DFT results

Q: What does r2SCAN+U give for In3WO6 (space group P-1)?
A: The largest atomic magnetic moment is 1.52 Bohr magnetons, the Js is 0.00 T and the energy by which FM order is favored over the best competing order is -73 meV per magnetic atom.